DFT results

InS (R3m), temperature: 600 K | r2SCAN+rVV10 | a-axis lattice thermal conductivity of a single 100 nm grain 4.5 W/(m·K) | lattice thermal conductivity along the b axis within a single 100 nm grain 4.5 W/(m·K) | phonon thermal conductivity in the c direction inside one 100 nm grain 0.59 W/(m·K)
FeNi6Pd2 (C2/m) | r2SCAN + spin-orbit coupling | spin-only saturation magnetization μ₀M_s 0.91 T
dimorphite (As4S3), (001) facet | r2SCAN+D4 | γ_surf 0.17 J/m²
RbAuH (Cmmm) | r2SCAN+rVV10 | Rb-site Vzz 2.73 ×10²¹ V/m² | ηQ(Rb) 0.47 | magnitude of the Rb quadrupole coupling constant 8.83 MHz | frequency of the uppermost Rb NQR line 4.57 MHz | H-site Vzz 0.92 ×10²¹ V/m² | ηQ(H) 0.02